Calculated properties

Q: What does DFT-r2SCAN give for CuScOSe in P4/nmm?
A: The root-mean-square displacement of Cu along one axis at 298 K is 0.131 Å, the root-mean-square displacement of Sc along one axis at 298 K is 0.083 Å, the root-mean-square displacement of O along one axis at 298 K is 0.081 Å and the root-mean-square displacement of Se along one axis at 298 K is 0.099 Å.

Task: estimate the DFT-r2SCAN result for AlAsTe in Pca21.
Answer: root-mean-square displacement of Al along one axis at 298 K 0.098 Å, root-mean-square displacement of As along one axis at 298 K 0.082 Å and root-mean-square displacement of Te along one axis at 298 K 0.081 Å